First-principles data

Ac1 Cr1 La1 S4 in I4mm, #107 by r²SCAN+rVV10 => abs((N_↑ − N_↓)/(N_↑ + N_↓)) at EF 0.0 %, energy change from FM to the most stable non-FM ordering -68.6 meV per magnetic atom
Cd1 Sn3 Sr5 in P63/mcm, #193 by r2SCAN (remark: the magnetic order is undecided) => abs((N_↑ − N_↓)/(N_↑ + N_↓)) at EF 3 %, energy change from FM to the most stable non-FM ordering 0.0 meV per magnetic atom
Ga2 Mn4 Ti1 Zn1 in I41/amd, #141 by r2SCAN => abs((N_↑ − N_↓)/(N_↑ + N_↓)) at EF 21 %
CuMn2O4 in Imma by r2SCAN => abs((N_↑ − N_↓)/(N_↑ + N_↓)) at EF 100 %
calcium ferrate(IV) in Pnma, #62 by r2SCAN (remark: the magnetic order is undecided) => abs((N_↑ − N_↓)/(N_↑ + N_↓)) at EF 2 %
Ce4 Pd1 Tl12 in Im-3m, #229 by r2SCAN => abs((N_↑ − N_↓)/(N_↑ + N_↓)) at EF 0.0 %
As1 Pt1 U1 in P63/mmc, #194 by r2SCAN => abs((N_↑ − N_↓)/(N_↑ + N_↓)) at EF 52 %
Cu2 Eu3 N1 P2 in R-3m, #166 by r2SCAN => abs((N_↑ − N_↓)/(N_↑ + N_↓)) at EF 89 %, energy change from FM to the most stable non-FM ordering 18 meV per magnetic atom